{"formula": "In3N2P", "sg": "I-4m2, #119", "xc": "vdW-DF-cx", "unit cell volume [Å³]": 222.6, "number of atoms in the cell": 12}
{"formula": "La2Y4SnSiC2", "sg": "I4/mmm, #139", "xc": "vdW-DF3-opt1", "unit cell volume [Å³]": 477.4, "number of formula units Z": 2, "volume per atom [Å³]": 23.87}